Calculated properties

Au (space group Im-3m) was studied in MACE-MPA-0 (machine-learned potential), where its unit-cell volume (2 atoms) equals 36.42 Å³.
Cs2CaCl4 (space group Pbam) was studied in r²SCAN, where its unit cell volume equals 504.0 Å³ and its number of atoms in the cell equals 14.
Within r²SCAN, Ca2CdZnSe2S2 (space group C2) is found to have a volume of the conventional unit cell of 450.4 Å³, a number of atoms in the cell of 16 and a volume per atom of 28.15 Å³.
Within PET-MAD-S 1.6 (machine-learned potential), orthorhombic WO₃ (space group No. 57) is found to have a unit cell volume (16 atoms) of 222.7 Å³.
rhombohedral In₅AsAlP₇ (space group No. 160) was studied in GGA-PBEsol, where its unit cell volume (hexagonal axes) equals 1015 Å³ and its number of formula units Z equals 3.
hexagonal Ta₂BeC (space group No. 194) was studied in r²SCAN, where its cell volume equals 104.3 Å³, its number of formula units Z equals 2 and its volume per atom equals 13.04 Å³.
monoclinic ZnIn₂S₄ (space group No. 11) was studied in r2SCAN+rVV10, where its unit-cell volume equals 320.0 Å³, its number of formula units Z equals 2 and its volume per atom equals 22.86 Å³.
Within r2SCAN+rVV10+SOC, tetragonal BaAuZn₂Ga (space group No. 107) is found to have a cell volume V (10 atoms) of 216.9 Å³.
monoclinic Ti₂Pt₆Cu₃Ag (space group No. 8) was studied in EAM (force field) (remark: doubtful: it relaxed to a cell whose proportions differ from the given one's by over 8%), where its volume of the unit cell (24 atoms) equals 344.1 Å³.
hexagonal KGeSb (space group No. 186) was studied in r2SCAN+rVV10, where its volume of the unit cell equals 189.0 Å³, its number of atoms in the cell equals 6 and its volume per atom equals 31.50 Å³.
Within GGA-PBEsol, tetragonal Pb₂HfTiO₆ (space group No. 123) (remark: doubtful) is found to have a cell volume V (10 atoms) of 131.1 Å³.
rhombohedral Zn₂ZrTiO₆ (space group No. 146) was studied in r²SCAN, where its unit cell volume (hexagonal axes) equals 328.1 Å³, its number of formula units Z equals 3 and its volume per atom equals 10.94 Å³.
Within vdW-DF-cx, orthorhombic ordered W₀.₅Mo₀.₅O₃ (space group No. 74) is found to have a unit cell volume of 451.0 Å³ and a number of atoms in the cell of 32.
Within r²SCAN, hexagonal Li₃Tc₃Ir₄Ag₂ (space group No. 187) is found to have a unit cell volume of 173.9 Å³ and a number of atoms in the cell of 12.
SnPbSi6 (space group R3m) was studied in GGA-PBE, where its unit cell volume (hexagonal axes, 24 atoms) equals 583.5 Å³.
Within r²SCAN, cubic MgZrAuIn (space group No. 216) is found to have a volume of the conventional unit cell of 323.4 Å³ and a number of formula units Z of 4.